{"compound": "RbGaTe2", "space_group": "I-42d", "method": "first-order quasi-harmonic phonons in HSE06+D3 (with r²SCAN's k-mesh correction)", "absolute ratio of negative- to positive-Grüneisen mode contributions to thermal expansion at 300 K (HSE06) [%]": 0.00}